Calculations on CsCu2SCl in R-3m, #166 (element: Cu) with PET-OMAD, harmonic (on a structure that the potential relaxed and DFT didn't) yield a ratio of the lowest phonon gap's upper edge to its lower (1 if there is no gap) by a learned potential of 1.62, a zero-point energy by a learned potential of 27.0 meV per atom, a vibrational entropy at 298 K by a learned potential of 219.0 J/(mol K), a harmonic heat capacity at 298 K by a learned potential of 117.0 J/(mol K) and a mean frequency of Cu's vibrations by a learned potential of 133 cm⁻¹. With r²SCAN+rVV10, harmonic, at constant volume, we obtain for In2Al2Si3O10 in Fdd2 a harmonic heat capacity at 298 K by r2SCAN of 280 J/(mol K). With PET-OMat, harmonic, on a structure that the potential relaxed and DFT didn't, we obtain for Ba2CoInO5 in Imma a ratio of the lowest phonon gap's upper edge to its lower (1 if there is no gap) by a learned potential of 1, a zero-point energy by a learned potential of 45.9 meV per atom and a vibrational entropy at 298 K by a learned potential of 254.7 J/(mol K). Calculations on Heusler TiNi2Ga in Fm-3m, #225 with PET-OMAD-S (machine-learned potential) yield a lowest optical phonon at the zone centre (negative if imaginary) of 120.0 cm⁻¹, a mean linear thermal expansion coefficient at 300 K of 14.39 10⁻⁶/K, a mean Grüneisen parameter at 300 K of 2.307, a heat capacity at constant pressure at 300 K of 96.56 J/(mol K) and an entropy at 298.15 K of 132.16 J/(mol K).